| formula | symmetry | theory | formation energy per atom [eV atom⁻¹] |
|---|---|---|---|
| Co₂FeRuS₅ | I4̄ | r2SCAN+rVV10 | -0.51 |